First-principles data

WSe2 (0001) grown on BeS (110), coincidence cell 2 by r²SCAN+rVV10 with HSE06 band edges => valence offset (film less substrate) 1.92 eV, conduction offset (film less substrate) -0.741 eV